| Crystal | Space group | Case | Method | Remark | Result | experiment |
|---|---|---|---|---|---|---|
| La₃CrIn₃Ge₂ | P-62m | - | r2SCAN | - | EFG tensor eigenvalue V_zz for La 5.58 ×10²¹ V/m²; η_Q(La) 0.44; magnitude of the La quadrupole coupling constant 27.8 MHz; highest ν_NQR(La) 5.84 MHz; EFG tensor eigenvalue V_zz for Cr -1.49 ×10²¹ V/m²; η_Q(Cr) 0.00 | - |
| YMn₃Si₂ | C2/m | - | r2SCAN | - | maximum sphere-projected spin moment 3.21 μB | - |
| La₂Ag₂In | P4/mbm | - | r2SCAN | - | occupation n_5d per La atom 2.2; E_F-referenced center of mass of the occupied La 5d partial DOS -1.94 eV; occupation n_4f per La atom 0.2; E_F-referenced center of mass of the occupied La 4f partial DOS -1.57 eV; occupation n_4d per Ag atom 9.7; E_F-referenced center of mass of the occupied Ag 4d partial DOS -5.38 eV | - |
| AuZnGe (110) | F-43m | 10.7-Å-thick slab | r2SCAN+SOC | - | density of states within about 0.2 eV of the Fermi energy 0.258 states/eV per atom | - |
| Rb₂UI₂Br₄ | C2/m | - | r2SCAN+U | - | hole effective mass at 18° from the a* axis 5.3 m₀; b-axis hole effective mass 7.8 m₀; effective hole mass along a direction tilted 18° from the c axis 9.2 m₀ | - |
| Tl₂SrPuCl₈ | P-1 | - | r2SCAN+U | - | magnetic moment 0.33 μ_B/atom | - |
| In₅Ga₄Bi₂ | C2/m | - | r2SCAN | - | occupation n_5s per In atom 1.3; E_F-referenced center of mass of the occupied In 5s partial DOS -4.59 eV; occupation n_5p per In atom 1.6; occupation n_4s per Ga atom 1.2; E_F-referenced center of mass of the occupied Ga 4s partial DOS -5.98 eV; occupation n_4p per Ga atom 2.0 | - |
| monoclinic ZrO₂ | - | Ca_Zr-Sr_Zr complex | r2SCAN | - | metastable (-3/-4) CTL above the VBM 1.13 eV | - |
| MgPdSi | P21/c | - | r2SCAN | - | optical absorption per unit volume of a small spherical particle in water between 400 and 700 nm 17 μm²/μm³; optical absorption per unit volume of a small spherical particle in water between 700 and 1350 nm 5.3 μm²/μm³ | - |
| Ta₂Pt₃ | I4/mmm | - | PBEsol | - | lowest zone-center optical phonon frequency (negative if imaginary) 53.60 cm⁻¹ | - |
| FrPd₂Cl₈ | P2/m | - | r2SCAN+rVV10 | - | N(E_F) 0.10 per eV per atom | - |
| SrZn₂Pd₃ | P6/mmm | - | r2SCAN+SOC | doubtful: the cell and its end members may not have kept one structure | excess enthalpy over a mechanical mixture of P6/mmm SrZn₅ and P6/mmm SrPd₅ -352.7 meV/atom | - |
| CaSn₂F₆ | C2/c | - | r2SCAN | - | effective mass of electrons along the crystallographic c axis 1.4 m₀; conduction-band effective mass along the bc-plane normal 3.7 m₀; m_e*[010] 6.2 m₀ | - |
| V2C | Pbcn | - | r2SCAN | - | nearest-neighbour bond length d(V–C) 2.00 Å | - |
| Ba3U2PuO9 | Cm | - | r2SCAN+U shifted to the HSE06 gap | - | calculated absorption onset energy minus bandgap 0.23 eV; direct-transition absorption onset at α = 10 × 10⁴ cm⁻¹ 2.48 eV; direct absorption coefficient at 589 nm 0.029 per μm; theoretical maximum power conversion efficiency of a 0.5 μm thick solar cell from direct absorption 16.1 % | - |
| AlGa₃Si₂O₁₀ | Pnn2 | - | PBEsol | - | volume per atom 11.5 Å³/atom | - |
| ordered Ga₀.₅Al₁.₅O₃ | P-1 | - | r2SCAN | - | RMS atomic displacement (O, a axis, 298 K) 0.066 Å; O rms displacement from equilibrium along b, ⟨u_b²⟩^(1/2), at 298 K 0.063 Å; r.m.s. amplitude of thermal vibration of O along the c-axis at T = 298 K 0.066 Å | - |
| CsAlCl4 | Pnma | electrons | r2SCAN with spin–orbit coupling | - | Seebeck coefficient (1e+18 cm⁻³ doping, 300 K) -386 uV/K; Seebeck coefficient (1e+19 cm⁻³ doping, 300 K) -197 uV/K; Seebeck coefficient (1e+20 cm⁻³ doping, 300 K) -60 uV/K | - |
| ScAsO₄ | I4₁/a | - | evGW@r2SCAN | - | calculated minimum direct band gap 7.606 eV | - |
| Re₄Si₇ | Cm | - | r2SCAN | - | N(E_F) 0.017 per eV per atom | - |
| HfTaPtSe₆ | P3m1 | - | r2SCAN | - | density of states within about 0.2 eV of the Fermi energy 0.274 states/eV per atom | - |
| ordered BaSe₀.₂S₀.₈ | Immm | - | r2SCAN+rVV10 | - | modulus of rigidity (G) 25.9 GPa; Young's modulus (Y) 65.3 GPa; Poisson's ratio ν 0.26; volumetric mass density 4.45 g/cm3; incompressibility K 45.3 GPa; universal anisotropy factor A_U 0.99 | - |
| Fe₃Pd₅ | P4/mmm | - | r2SCAN | - | saturation magnetisation μ_0M_s 1.17 T; Fermi-level spin polarization -59 % | - |
| C17H19IrOS | P-1 | - | r2SCAN+rVV10 shifted to the HSE06 gap | - | principal refractive index at 589 nm (7° from b) 1.88; refractive index at 589 nm nearly parallel to a* 1.95; n at 589 nm along the indicatrix axis 17° from the crystallographic c axis 2.05 | - |
| Tl₂(C₂H₂O₄)(C₂O₄) | P2₁/c | - | r2SCAN+rVV10 | - | energy above the hull (EAH) 81 meV/atom; cohesive energy per atom 5.06 eV per atom; volumetric mass density 4.96 g/cm3; formation energy with SOC -1.101 eV per atom | - |
| CrPt₃ | P6₃/mmc | - | v2-sregTM | - | magnetic moment 0.63 μ_B/atom | CrPt3 (Cu3Au type, Pm-3m): saturation moment per atom = 0.545 μB (0 K, ordered state) |
| KZnAuSe2 | Cmme | - | r2SCAN | - | static dielectric constant κ 13.6 | - |
| C₁₃H₁₂AgN₃S₂ | P-1 | - | r2SCAN+rVV10 | - | m_e* 3.40 m₀ | - |
| Ag₂Ga₂GeO₆ | C2/m | at T = 300 K | r2SCAN | - | cutoff frequency for 50% of the phonon heat transport in 100 nm grains 114 cm⁻¹; cutoff frequency for 90% of the phonon heat transport in 100 nm grains 248 cm⁻¹ | - |
| LiRuF₆ | R-3 | at T = 300 K | r2SCAN | - | cutoff frequency for 50% of the phonon heat transport in 100 nm grains 58 cm⁻¹; cutoff frequency for 90% of the phonon heat transport in 100 nm grains 225 cm⁻¹ | - |
| LuCmV2O8 | I-4m2 | - | r2SCAN shifted to the HSE06 gap | - | refractive index for 589 nm light polarised normal to the c axis 2.06; c-axis refractive index at 589 nm 2.22 | - |
| PtSnTe | Pca2₁ | - | HSE06 with spin–orbit coupling | - | intrinsic S_cc(300 K) 19 uV/K; intrinsic S_cc(600 K) 44 uV/K; intrinsic S_cc(900 K) 24 uV/K | - |